DFT results

At the r2SCAN+rVV10 level, K$_3$LaSb$_2$Te$_6$ (space group #12) shows a per-atom electron population of the occupied K(3p) states of 6.0, an occupied K 3p band center relative to the valence band maximum of -13.79 eV, a per-atom electron population of the occupied La(5d) states of 1.8, a per-atom electron population of the occupied La(4f) states of 0.2, an occupied La 4f band center relative to the valence band maximum of -0.84 eV and a per-atom electron population of the occupied Sb(5s) states of 2.0. According to r2SCAN+rVV10 with HSE06 band edges, In on Cd's site in MgCdTeSe (space group R3m) (in the growth that favours it most) has a formation energy (charge +1, Fermi level at VBM) of -0.81 eV and a formation energy (charge -1, Fermi level at VBM) of 2.56 eV. According to DFT-r2SCAN, a (0001)-oriented surface of Ba$_6$PdCu (space group #163) (outermost layer Cu, subsurface 3 Ba) has an electron work function of 2.94 eV. According to r2SCAN+U, Ac$_2$ZnMnO$_6$ (space group #12) has a m$_e$*[010] of 0.88 m₀, a conduction-band effective mass at 4° from the c axis of 0.89 m₀ and an effective electron mass at 4° to the a* axis of 0.91 m₀. At the r2SCAN+D3(BJ)-ATM+SOC level, K3Rb3H4F2 (space group C2) shows a hole eff. mass (directional harmonic avg.) of 1.506 m₀. According to DFT-r2SCAN, CaPd$_4$In$_3$ (space group #123) has a volume per atom of 18.3 A^3/atom. At the DFT-r2SCAN level, In$_2$Al$_3$As$_3$Bi$_2$ (space group #44) shows an E$_f$ of -0.27 eV atom⁻¹. According to DFT-r2SCAN, NaLi$_2$AlH$_6$ (space group #146) has a hole effective mass in the ab plane of 4.2 m₀ and a hole effective mass along the c axis of 1.6 m₀. At the Eliashberg theory (on r2SCAN's linear response, with PBEsol's spin-orbit correction) level, tetradymite-type Hf$_2$PTe$_2$ shows a λ$_{ep}$⟨(ħω)²⟩ in r²SCAN, including any correction for spin–orbit coupling of 128 meV² and an electron-phonon-coupling-weighted log-average phonon energy of 12.7 meV. At the r2SCAN+U level, calcite-type CrBO$_3$ shows a calculated band gap E$_g$ of 2.71 eV. At the DFT-r2SCAN level, Ag$_4$Al$_7$ (space group #1) (remark: metallic, and in good metals electrons carry most of the heat) shows a K/μ of 3.07, a longitudinal speed of sound of 4.95 km s⁻¹, a shear wave velocity of 2.36 km s⁻¹, a Debye velocity of 2.66 km s⁻¹, a Θ$_D$ of 311 K and a minimum lattice thermal conductivity κ$_{min}$ of 0.83 W m-1 K-1. According to DFT-HSE06, Cu4Cd2SnSiS2Se6 (space group Cm) (+2% uniaxial strain along [001]) has a volume per atom of 23.1 A^3/atom.